- B2 RuTa: r2SCAN volume of the conventional unit cell (2 atoms) 31.55 Å³, volume per atom 15.77 Å³
- zinc-blende scandium phosphide: HSEsol unit cell volume (Z = 4) 203.2 Å³